SnO2 (space group Pbcn) / DFT-r2SCAN / thermal expansion coefficient along the a axis at 300 K 5.6 ppm/°C / α_b (300 K) 2.7 ppm/°C / c-axis CTE at 300 K 3.7 ppm/°C; vs experimental value: SnO2 (cassiterite, P42/mnm): linear thermal expansion coefficient 3.9 10⁻⁶/K (along c, 313 K); SnO2 (rutile, P42/mnm): linear thermal expansion coefficient 4 10⁻⁶/K (in the basal plane)
KLi2(OH)3 (space group P21/m), (10-1) surface, ending in H over KH, from the bulk band edges / r2SCAN+rVV10 / surface EA -0.84 eV